DFT results

We ran DFT (r2SCAN) on ZrNbPd₁₄ in P4/mmm and found that its volume is 15.3 Å³ per atom. We ran r²SCAN+rVV10 on Pmmn CuTe(001) on P-6m2 InSe(0001) and found that its shortest distance across is 3.68 Å and its interface dipole is -0.15 eV. When hcp Gd in P63/mmc is calculated with DFT (r2SCAN), the unscreened plasma energy of free electrons is 3.04 eV, the least unscreened plasma energy over polarisations is 2.87 eV, the lowest plasmon is 11.65 eV, the plasmonic quality −ε1/ε2 at 633 nm is 0.21, the sunlight absorbed by an opaque piece is 44 % and the daylight through a 10 nm film is 29 %. We ran r²SCAN+rVV10 with HSE06 band edges on a Cl substitutional on S in hafnium disulfide in R3̄m (6c position, (x, y, z) = (0, 0, 0.21), growth chemical potentials minimizing the defect's E_form) and found that its formation energy with Fermi level in mid gap is -0.49 eV. We ran r²SCAN+rVV10 on Y₄Bi₂Sb in I4̄2d and found that its elastic constant (C11) is 124 GPa, its elastic constant (C12) is 35.7 GPa, its elastic constant (C13) is 36.4 GPa, its elastic constant (C33) is 123 GPa, its elastic constant (C44) is 26.8 GPa and its elastic constant (C66) is 27.2 GPa. When Mg₄CdZnO₆ in P3̄m1 is calculated with DFT (r2SCAN), the hole mass (harmonic mean over directions) is 1.330 m_e. In experiments on ZnCO3 (R-3c), the bulk modulus is 124 GPa. When calcite-type zinc carbonate is calculated with PBE+D3, Reuss's bound, as under hydrostatic pressure, the bulk modulus is 119 GPa. When the VSi₂/ZnTe(110) interface is calculated with r²SCAN with HSE06 band edges (remark: this method failed a lab check: a barrier's change between two contacts on one III–V crystal; this method failed a lab check: a barrier's change between two nitrides or other such compounds on Si or Ge), the electron barrier is 1.01 eV and the hole barrier is 0.95 eV.